Computed values

r²SCAN+U gives triclinic Mn1 O6 S1 Sr1 in No. 2 a conventional cell volume of 919.4 Å³ and a number of atoms in the cell of 72.
r²SCAN+U predicts that orthorhombic O4 Si1 W1 in No. 63 has a conventional cell volume of 279.8 Å³, a number of formula units Z of 4 and a volume per atom of 11.66 Å³.
r²SCAN predicts that Rh5Pd in Cmmm has a conventional cell volume (Z = 2) of 166.9 Å³ and a volume per atom of 13.91 Å³.
PBEsol predicts that cubic Al1 N1 in No. 216 has a conventional cell volume of 83.89 Å³ and a number of atoms in the cell of 8.
r²SCAN predicts that tetragonal Al2 Mg1 Ni4 Sn1 in No. 123 has a conventional cell volume of 104.4 Å³, a number of atoms in the cell of 8 and a volume per atom of 13.05 Å³.
SevenNet-l3i5 (machine-learned potential) gives orthorhombic Ca1 Cu1 O3 Sr1 in No. 44 a conventional cell volume of 166.6 Å³, a number of formula units Z of 2 and a volume per atom of 13.89 Å³.
PET-OMAD-S (machine-learned potential) predicts that Ge has a conventional cell volume (8 atoms) of 182.4 Å³ and a volume per atom of 22.80 Å³.
SevenNet-l3i5 (machine-learned potential) gives MgZnO2 in P3m1 a conventional cell volume of 49.31 Å³ and a number of formula units Z of 1.
optB88-vdW predicts that chalcopyrite LiInTe2 has a conventional cell volume (16 atoms) of 540.3 Å³.
r²SCAN predicts that cubic Al1 Mn2 Mo1 in No. 225 (remark: doubtful) has a conventional cell volume of 231.6 Å³ and a number of formula units Z of 4.
r²SCAN+SOC gives tetragonal Ca1 Cd4 Zn2 in No. 139 a conventional cell volume of 288.9 Å³ and a number of atoms in the cell of 14.
HSE06 gives ScSbO4 in Cmmm a conventional cell volume of 141.6 Å³ and a number of atoms in the cell of 12.
r²SCAN+U predicts that triclinic Fe3 O10 V3 in No. 2 has a conventional cell volume of 164.8 Å³ and a number of atoms in the cell of 16.
PBEsol predicts that trigonal ordered Cd0.25Zn0.75S0.625Se0.375 in No. 156 has a conventional cell volume (16 atoms) of 347.3 Å³.
PBE predicts that rhombohedral ordered Sn0.5Ge0.5 in No. 160 has a conventional cell volume (hexagonal axes) of 923.1 Å³ and a number of atoms in the cell of 30.
PBEsol predicts that rhombohedral Ga1 O4 Sc1 Zn1 in No. 160 has a conventional cell volume (hexagonal axes, Z = 3) of 235.7 Å³.
LDA predicts that trigonal Cu2 Nb1 P2 in No. 164 has a conventional cell volume (Z = 1) of 69.40 Å³.
r²SCAN+rVV10 predicts that cubic C1 Te2 in No. 205 has a conventional cell volume (12 atoms) of 423.2 Å³ and a volume per atom of 35.27 Å³.
r²SCAN predicts that Pb2Cd3SeTe4 in Cm has a conventional cell volume (Z = 2) of 746.8 Å³ and a volume per atom of 37.34 Å³.
r²SCAN+rVV10 predicts that tetragonal Cl1 Sb1 Se2 Sr4 in No. 139 has a conventional cell volume (16 atoms) of 512.0 Å³.
r²SCAN+D3(BJ) predicts that monoclinic La3 Ru2 Si3 in No. 12 has a conventional cell volume (16 atoms) of 364.3 Å³ and a volume per atom of 22.77 Å³.
MACE-MPA-0 (machine-learned potential) gives hexagonal Pb1 Te1 in No. 194 a conventional cell volume (Z = 2) of 178.0 Å³ and a volume per atom of 44.51 Å³.
rev-vdW-DF2 gives orthorhombic Bi1 Ga4 N1 P2 in No. 25 a conventional cell volume (Z = 1) of 164.9 Å³ and a volume per atom of 20.61 Å³.
PET-OMAD-S (machine-learned potential) predicts that rock-salt SnS in No. 225 has a conventional cell volume (8 atoms) of 189.0 Å³.
r²SCAN+U+rVV10 gives monoclinic Al2 Cl8 V1 in No. 15 a conventional cell volume (44 atoms) of 1103 Å³ and a volume per atom of 25.07 Å³.
r²SCAN0 gives double perovskite K2LiScF6 a conventional cell volume of 527.2 Å³, a number of atoms in the cell of 40 and a volume per atom of 13.18 Å³.
PBE0 predicts that tetragonal Ag1 Ga1 Mg2 S4 in No. 121 has a conventional cell volume (16 atoms) of 354.3 Å³.
PET-OMAD-S (machine-learned potential) predicts that Mg3Hf4Zr2N3 in P-1 has a conventional cell volume (12 atoms) of 203.7 Å³ and a volume per atom of 16.97 Å³.
r²SCAN gives rhombohedral Mg1 Pb3 Se5 Sn1 in No. 160 a conventional cell volume (hexagonal axes) of 817.7 Å³, a number of formula units Z of 3 and a volume per atom of 27.26 Å³.
PBE+D4 predicts that Ga4SbAs3 in P3m1 has a conventional cell volume of 195.4 Å³, a number of atoms in the cell of 8 and a volume per atom of 24.43 Å³.
PBEsol gives cubic Ag3 Cr1 Te4 in No. 215 a conventional cell volume (Z = 1) of 253.4 Å³.
PBEsol gives orthorhombic In1 O3 Sc1 in No. 31 a conventional cell volume (20 atoms) of 220.1 Å³ and a volume per atom of 11.01 Å³.